Computed values

We ran r²SCAN on a Va_O (q = 0) center in Zn4V2O9 (zinc vanadium oxide) (P2_1, #4) (site 2a at 0.22 0.54 0.23, O-rich) and found that its energy of formation with atoms fixed at their unrelaxed positions is 4.67 eV and its variation of the total magnetic moment is 0.0 Bohr magnetons. We ran r²SCAN on a Vac_C (q = 0) center in Ti7TaC8 (titanium tantalum carbide) (Fm-3m, #225) (site 8c at 0.25 0.25 0.25, C-rich) and found that its energy of formation with atoms fixed at their unrelaxed positions is 1.55 eV and its variation of the total magnetic moment is 0.0 Bohr magnetons. We ran r²SCAN on a Vac_Ag (q = 0) center in Ca6Ni2Ag intermetallic (Immm, #71) (site 2d at 0.5 0 0.5, Ag-rich) and found that its energy of formation with atoms fixed at their unrelaxed positions is 0.89 eV and its variation of the total magnetic moment is 0.0 Bohr magnetons. We ran r²SCAN on a Vac_Pt (q = 0) center in MnP-type PtSi (Pt-rich) and found that its energy of formation with atoms fixed at their unrelaxed positions is 2.54 eV and its variation of the total magnetic moment is 0.0 Bohr magnetons. We ran r²SCAN on a Vac_Sn (q = 0) center in low-temperature Co3Sn2 (site 4c at 0.39 0.25 0.65, Sn-rich) (remark: ends as Co on Sn's site beside a vacancy of Co) and found that its energy of formation with atoms fixed at their unrelaxed positions is 2.47 eV. When a Vac_Ti (q = 0) center in Ti7TaN8 (titanium tantalum nitride) (Fm-3m, #225) (site 24d at 0 0.25 0.25, Ti-rich) is calculated with r²SCAN, the energy of formation with atoms fixed at their unrelaxed positions is 3.34 eV and the variation of the total magnetic moment is 0.0 Bohr magnetons. When a Vac_Rh (q = 0) center in RhPdZnAl intermetallic (P4mm, #99) (Rh-rich) is calculated with r²SCAN, the energy of formation with atoms fixed at their unrelaxed positions is 2.18 eV and the variation of the total magnetic moment is 0.0 Bohr magnetons. When a Vac_Na (q = 0) center in Na8SnSb4 (sodium tin antimonide) (Fd-3m, #227) (site 16c at 0 0 0, Na-rich) is calculated with r²SCAN+rVV10, the energy of formation with atoms fixed at their unrelaxed positions is 1.75 eV.